First-principles data

With DFT-r2SCAN, we obtain for tetragonal Os4CeB4(110) surface (No. 86) (top layer Ce, then B and, on the other side, top layer B, then Os) an averaged surface energy E_surf of 2.45 J/m² and an average tensile surface stress (τ_11 + τ_22)/2 of -0.6 N/m. Calculations on monoclinic V4NiCuO12(010) surface (No. 5) (top layer 2 O, then CuV2O2 and, on the other side, top layer 2 O, then 2 V) with r²SCAN+U yield an averaged surface energy E_surf of 0.55 J/m² and an average tensile surface stress (τ_11 + τ_22)/2 of -0.7 N/m. With DFT-r2SCAN, we obtain for hexagonal Al3PdLa3Ge2(11-20) surface (No. 189) (top layer Al, then 2 La and, on the other side, top layer 2 Al, then PdGe2) an averaged surface energy E_surf of 0.97 J/m² and an average tensile surface stress (τ_11 + τ_22)/2 of 0.8 N/m. Calculations on tetragonal Sn2Ni2La(001) surface (No. 139) (top layer Sn, then 2 Ni and, on the other side, top layer La, then Sn) with DFT-r2SCAN yield an averaged surface energy E_surf of 1.05 J/m² and an average tensile surface stress (τ_11 + τ_22)/2 of 0.1 N/m. With DFT-r2SCAN, we obtain for rhombohedral RuCaBa3O6(01-12) surface (No. 167) (top layer O, then BaCa and, on the other side, top layer O, then Ba) an averaged surface energy E_surf of 1.03 J/m² and an average tensile surface stress (τ_11 + τ_22)/2 of 0.5 N/m. With DFT-r2SCAN, we obtain for rhombohedral AgLi2Ge(10-11) surface (No. 166) (top layer Li, then Ag and Ge and, on the other side, top layer Li, then Ag and Ag) an averaged surface energy E_surf of 0.92 J/m² and an average tensile surface stress (τ_11 + τ_22)/2 of 0.2 N/m. Calculations on monoclinic WTiO4(001) surface (No. 10) (top layer O, then Ti, O, O, Ti, O, O and W and, on the other side, top layer O, then Ti, O, O and W) with r²SCAN+U yield an averaged surface energy E_surf of 1.01 J/m² and an average tensile surface stress (τ_11 + τ_22)/2 of 0.1 N/m. With DFT-r2SCAN, we obtain for the (001) surface of MnCo4Al5 (P4/mmm) (ending in Al over Co, Al, Co, Al, Co, Al and Co and, on the other side, ending in Mn over Al) an averaged surface energy E_surf of 1.86 J/m² and an average tensile surface stress (τ_11 + τ_22)/2 of 1.5 N/m. With r²SCAN+rVV10, we obtain for rhombohedral Sc7CBr12(13-41) surface (No. 146) (top layer 3 Br (out of CBr12), then Sc, 3 Sc, CBr9 (out of CBr12) and 3 Sc and, on the other side, top layer 3 Br (out of CBr12), then 3 Sc, CBr9 (out of CBr12) and 3 Sc) an averaged surface energy E_surf of 0.40 J/m² and an average tensile surface stress (τ_11 + τ_22)/2 of -0.1 N/m. With DFT-r2SCAN, we obtain for cubic Al16Ru7Sc6(110) surface (No. 225) (top layer a half-occupied layer of Al, then 2 Sc and, on the other side, top layer a half-occupied layer of Al, then Sc2Ru3Al8) an averaged surface energy E_surf of 1.88 J/m² and an average tensile surface stress (τ_11 + τ_22)/2 of 1.7 N/m. With DFT-r2SCAN, we obtain for orthorhombic Sn4Mn4La3(001) surface (No. 71) (top layer a half-occupied layer of La, then 2 Mn and, on the other side, top layer a half-occupied layer of La, then LaSn2) an averaged surface energy E_surf of 1.10 J/m² and an average tensile surface stress (τ_11 + τ_22)/2 of 0.5 N/m. With DFT-r2SCAN, we obtain for monoclinic Ba6O5F(001) surface (No. 12) (top layer a half-occupied layer of Ba, then 3 O and, on the other side, top layer a half-occupied layer of Ba, then O2F) an averaged surface energy E_surf of 0.61 J/m² and an average tensile surface stress (τ_11 + τ_22)/2 of -0.1 N/m. Calculations on the (110) surface of CuNiCr4Se8 (F-43m) (ending in Cr2Se4 over CuNiCr2Se4 and, on the other side, ending in CuNiCr2Se4 over Cr2Se4) with DFT-r2SCAN yield an averaged surface energy E_surf of 0.83 J/m² and an average tensile surface stress (τ_11 + τ_22)/2 of 0.3 N/m. With DFT-r2SCAN, we obtain for rhombohedral Nb7Sr6O21(11-20) surface (No. 148) (top layer NbO, then 2 O and, on the other side, top layer 2 O, then SrNbO, 2 O and SrNb) an averaged surface energy E_surf of 1.45 J/m² and an average tensile surface stress (τ_11 + τ_22)/2 of 0.5 N/m. Calculations on orthorhombic RuGd2B6(100) surface (No. 55) (top layer Gd (out of GdB), then B and GdB and, on the other side, top layer B, then B (out of GdB) and B) with DFT-r2SCAN yield an averaged surface energy E_surf of 2.62 J/m² and an average tensile surface stress (τ_11 + τ_22)/2 of 1.7 N/m. Calculations on orthorhombic Sc7AsS5(001) surface (No. 63) (top layer S, then Sc and S and, on the other side, top layer Sc, then S) with DFT-r2SCAN yield an averaged surface energy E_surf of 1.04 J/m² and an average tensile surface stress (τ_11 + τ_22)/2 of 0.7 N/m.